DFT results

Fe2Ni3Pt (P4/mmm) by r²SCAN (remark: without LO-TO splitting) => highest phonon wavenumber at q = 0 (without LO–TO splitting) 286 cm-1
H4 K3 Na1 (Cmmm) by r²SCAN => convex hull distance ΔE_hull 30 meV/atom, crystal binding energy relative to isolated atoms 1.88 eV per atom, ρ 1.47 g/cm³
barium trisulfide(111) slab (P21212), outermost layer S, subsurface Ba, from the bulk band edges by r2SCAN+rVV10 => surface ionization potential (IP) 4.7 eV
In1 Mn1 (P6/mmm), +2% strain along the [11-20] axis, no transverse cell relaxation by GGA-PBEsol => D(E) averaged from about 0.2 eV below to about 0.2 eV above EF 1.057 states/eV per atom, DOS spin polarization near EF -57.35 %, largest atomic spin magnetic moment 2.959 μ_B, E_strain 3.008 meV/atom, axial stress under uniaxial loading (tensile positive) 2.454 GPa
Cd1 Cs2 F12 Zn3 (R-3m) by HSE => magnitude of the largest Zn magnetic moment within atomic spheres 0.18 μ_B, magnitude of the largest F magnetic moment within atomic spheres 0.14 μ_B
Hg1 Pb1 Se1 (P4/nmm) by r²SCAN => atomic volume 29 Å³ per atom
Al1 Ir1 O6 Sc1 (P-31c), 300 K by r²SCAN => heat-carrier mean free path (median) 59 nm, median group velocity vg of the heat carriers 3.3 km/s, median τ of heat-carrying phonons 15 ps
Ba2 F2 Se3 V1 (Pnma) by r²SCAN => me* 6.90 m_e
Ba6 Ge2 N1 (P21/c) by r²SCAN => electron population outside the atomic regions per formula unit 0.33
EuNiSn3 (I4mm), -1.6% biaxial strain in the (001) plane by GGA-PBEsol => atomic volume 23 Å³ per atom
Sc1 Se6 Y3 (R-3) by r2SCAN+rVV10 => electron DOS mass mde 6.4 m_e, effective density of states in the conduction band at 300 K 4.1e+20 cm⁻³, energy separation to the next conduction band 0.00 eV, valence-band hole effective mass 0.93 m_e, m*_DOS,h 1.5 m_e, NV (300 K) 4.8e+19 cm⁻³
F5 K1 Li1 O1 Rb1 Ti1 (Imm2) by optB86b-vdW (remark: doubtful: it includes the strain energy of another functional's geometry) => formation energy per atom -3.2 eV per atom
Ca3 La2 Pd2 (C2/m) by r²SCAN => PDOS(EF) of calcium 3d orbitals per eV per atom of Ca 0.51, PDOS(EF) of lanthanum 5d orbitals per eV per atom of La 1.68, PDOS(EF) of lanthanum 4f orbitals per eV per atom of La 0.11, PDOS(EF) of palladium 4d orbitals per eV per atom of Pd 0.13
Cs2 F5 Mo1 (P4/mmm) by DSH (remark: not the ground state) => calculated VBM–CBM gap 7.2 eV
(TaxNb1−x)2O5 (x = 0.125) (C2/c), statistically disordered mixed crystal by r²SCAN => formation energy per atom -2.9 eV per atom
half-Heusler HoNiSb(110) covered by orthorhombic HfGeTe4(010) by r2SCAN+rVV10 with HSE06 band edges (remark: 4f levels left out) => valence band offset (HfGeTe4 relative to HoNiSb) 0.08 eV, conduction band offset (HfGeTe4 relative to HoNiSb) 0.32 eV
cubic Rb2O(111)/trigonal SnS2(0001) interface by r2SCAN+rVV10 => interface separation energy 0.523 J/m^2, minimum interfacial distance 3.27 angstrom, interface dipole -3.54 eV
ScTiCo4 (F-43m) by r²SCAN => μ0M 0.58 T, spin polarization at the Fermi level -20 %
SnGeSi6 (I-4), -1.2% biaxial strain in the (100) plane by GGA-PBEsol (remark: doubtful: the gap is so narrow that the bands may be inverted) => hole effective mass (harmonic mean over directions) 0.187 m_e
At4 Ca1 Yb1 (P2/m) by r2SCAN+rVV10 (remark: One compound that might be among its lowest competing phases, Yb6At13 (structure by analogy, space group P-1, with 38 atoms in its primitive cell), went uncalculated, so the energy above the hull may be too low) => convex hull distance ΔE_hull 0.0 meV/atom
In4Se (I4/m) by HSE => calculated SOC-corrected band gap 0.00 eV
Sc3S4 (Cmmm) by r²SCAN => daylight transmission at 10 nm thickness 88 %, width of the hyperbolic region 0.11 eV, average interband contribution to Im(ε) in the 800–2500 nm range 0.32
Cs2NaMnF6 (I4/mmm), at 300 K by r2SCAN+U => ω at 50% κph accumulation (100 nm grains) 44 cm-1, ω at 90% κph accumulation (100 nm grains) 236 cm-1
B20 chromium monosilicide by HSE12s (remark: without LO-TO splitting) => highest phonon wavenumber at q = 0 (without LO–TO splitting) 470 cm-1